| Crystal | Space group | System | Functional | Remark | Result |
|---|---|---|---|---|---|
| Pd₇As | Fm-3m, No. 225 | - | DFT-r2SCAN | - | colour CIELAB (L*) 85; colour CIELAB (a*) -2; colour CIELAB (b*) 3; colour CIELAB (C*) 4 |
| Fe₄CoIrSi₂ | P-4m2, No. 115 | - | DFT-r2SCAN | - | nearest neighbours (Fe–Co) 2.41 Å; nearest neighbours (Fe–Fe) 2.41 Å; nearest neighbours (Fe–Si) 2.43 Å; nearest neighbours (Ir–Si) 2.49 Å |
| Sc₄Te₄Se(130) surface | I4/m, No. 87 | - | DFT-r2SCAN | - | surface energy 0.41 J/m2 |
| RbY(TeO₃)₂ | Pnma, No. 62 | - | MS2 | - | energy of formation -1.97 eV/atom |
| Cu2WO4 | P-1 | Fe on Cu's site, site 2i at 0.22 0.7 0.4 | r2SCAN with HSE06 band edges | - | emission width at 300 K (hole capture at charge 0) 0.33 eV |
| KBaSb | P31m, No. 157 | tin incorporated on the antimony sublattice (next to 3 Ba and 6 K), 1 of 18 replaced | DFT-HSE06 | - | calculated widest gap near the Fermi level 1.038 eV; calculated gap between filled and empty levels 1.038 eV; net spin moment of the cell 1 μB; largest spin moment on one atom 0.500 μB |
| Ir3In2Al | P4/mmm | +1.2% biaxial strain in the (001) plane | DFT-r2SCAN | - | lowest optical phonon at the zone centre (negative if imaginary) 62.94 cm⁻¹ |
| Ca2HfSe4 | Pbam | - | r2SCAN+rVV10 | - | elastic constant (C11) 90.5 GPa; elastic constant (C12) 45.9 GPa; elastic constant (C13) 31.8 GPa; elastic constant (C22) 70.5 GPa; elastic constant (C23) 40.1 GPa; elastic constant (C33) 107 GPa |
| MgIn2Se4 | I422 | at 4 GPa | DFT-PBEsol | doubtful: two programs disagree under PBEsol | refractive index at 589 nm 4.271 |
| NaNbO₂F₂ | P2₁/c, No. 14 | T = 300 K | DFT-r2SCAN | - | median free path (heat carriers) 7.1 nm; median speed (heat carriers) 2.3 km/s; median lifetime (heat carriers) 3.1 ps |
| LiMgPtAs | F-43m, No. 216 | in the LiMgPtSb lattice | DFT-PBEsol | without LO-TO splitting | top optical phonon 292 cm-1 |
| Sc₃O₄I | Cmcm, No. 63 | - | r2SCAN shifted to the HSE06 gap | - | onset of direct absorption at 1 per μm 4.98 eV; calculated onset above band gap 0.24 eV; onset of direct absorption at 10 per μm 5.22 eV; direct absorption at 589 nm 0.00 per μm; efficiency of an ideal solar cell 0.5 μm thick by direct absorption 0.0 % |
| ordered ZnSe₀.₂₅S₀.₇₅ | R3m, No. 160 | - | strained cells' stresses (r2SCAN+rVV10) | - | longitudinal modulus, as AMSET was given it 123 GPa |
| Au3In2Sn2 | C2/m | - | DFT-r2SCAN | - | plasma frequency 6.14 eV; rms Fermi velocity 9.32 ×10⁵ m/s; resistivity times mean free path 12.9 ×10⁻¹⁶ Ω m²; lowest plasma frequency 5.89 eV; highest plasma frequency 6.33 eV; resistivity times mean free path along best axis 12.0 ×10⁻¹⁶ Ω m² |
| YPSe₄ | P-1, No. 2 | mobile holes (h⁺) | HSE06+SOC | - | Seebeck coefficient at 600 K (doping 1e+18 per cm³) 698 μV/K; Seebeck coefficient at 600 K (doping 1e+19 per cm³) 500 μV/K; Seebeck coefficient at 600 K (doping 1e+20 per cm³) 303 μV/K; Seebeck coefficient at 600 K (doping 1e+21 per cm³) 111 μV/K |
| AgMnS2 | P-1 | - | DFT-r2SCAN | - | Curie Weiss temperature -91 K; magnon bandwidth 32 meV; fastest magnon speed 14 km/s; slowest magnon speed 5.6 km/s |
| Ca2BiVO6 | Cmc21 | Bi vacancy | r2SCAN with HSE06 band edges | - | zero phonon line (electron capture at charge -2) 1.90 eV; relaxation energy (electron capture at charge -2) 0.89 eV; mean phonon energy (electron capture at charge -2) 46 meV; lower bound on the Huang Rhys factor (electron capture at charge -2) 19.4; classical barrier to nonradiative capture (electron capture at charge -2) 0.29 eV; emission peak if radiative (electron capture at charge -2) 1.02 eV |
| ZrPtAl | P-62c, No. 190 | - | DFT-r2SCAN | - | permittivity at 633 nm (ε1) 7.4; permittivity at 633 nm (ε2) 27 |
| Ag₅Sn₂ | P4/mmm, No. 123 | - | DFT-HSE06 | without LO-TO splitting | top optical phonon 147 cm-1 |
| Ni2AuAl | P4/mmm | - | DFT-HSE06 | - | energy of formation -0.37 eV/atom |
| KPdO6Br | P312 | - | DFT-r2SCAN | doubtful | hole mass (harmonic mean over directions) 5.482 m_e |
| Cu₂CdGeS₂Se₂ | C2, No. 5 | - | HSE12 | - | calculated smallest direct gap 1.652 eV |
| NbMoB₃ | Cmcm, No. 63 | - | DFT-r2SCAN | - | states at the Fermi level per eV per atom of its element (Nb 4d) 0.48; states at the Fermi level per eV per atom of its element (Mo 4d) 0.86; states at the Fermi level per eV per atom of its element (B 2p) 0.075 |
| ScTiCu₄In₂ | P4/mmm, No. 123 | - | DFT-r2SCAN | - | bulk modulus 120 GPa |
| TaCoCuAl | F-43m | - | DFT-r2SCAN | - | electrons per atom (filled shells, Ta 5d) 4.2; band centre from the Fermi level (filled shells, Ta 5d) -3.08 eV; electrons per atom (filled shells, Co 3d) 7.9; band centre from the Fermi level (filled shells, Co 3d) -2.23 eV; electrons per atom (filled shells, Cu 3d) 9.7; band centre from the Fermi level (filled shells, Cu 3d) -4.00 eV |
| Y₁₀Ge₃Bi₃ | P-62m, No. 189 | - | DFT-r2SCAN | - | electrons per atom (filled shells, Bi 6s) 1.5; band centre from the Fermi level (filled shells, Bi 6s) -11.73 eV; electrons per atom (filled shells, Bi 6p) 3.7; band centre from the Fermi level (filled shells, Bi 6p) -3.30 eV |
| SrAgSi | I-4m2, No. 119 | - | DFT-r2SCAN | - | energy of formation -0.36 eV/atom |
| MnTi₄N₅ | I4/mmm, No. 139 | - | r2SCAN+SOC | - | magnetic anisotropy constant 0.29 MJ/m³; magnetic anisotropy energy 0.17 meV per magnetic atom |
| MgAl₂O₄(110) [Fd-3m]/NdRhO₃(001) [Pnma] stack | - | - | r2SCAN+rVV10 with HSE06 band edges | 4f levels left out | valence offset (film less substrate) -2.30 eV; conduction offset (film less substrate) 2.71 eV |
| cubic Lu₂O₃ | - | T = 300 K | DFT-r2SCAN | - | cubic forces at classical thermal displacements percent of harmonic 14; four phonon percent of heat carrying phonons scattering 2; tunnelling percent of conductivity 8 |
| K5Bi2Sb2 | C2/m | - | r2SCAN+rVV10 | - | plasma frequency along a 0.54 eV; plasma frequency along b 1.87 eV; plasma frequency along c 0.72 eV; highest plasma frequency of any direction 1.87 eV |
| Y₄AlSe₂ | P2₁/m, No. 11 | neutral vacancy on the aluminum sublattice, 28-atom supercell | DFT-PBEsol | doubtful: it relaxed to a cell whose proportions differ from the given one's by over 8% | density of states within about 0.4 eV of the Fermi level 0.757 states/eV per atom |